## SrNiCuIn (space group R3m)
DFT (r2SCAN) results
C<sub>abs</sub>/V of a small sphere in water (400–700 nm): 30 μm²/μm³
C<sub>abs</sub>/V of a small sphere in water (700–1350 nm): 7.4 μm²/μm³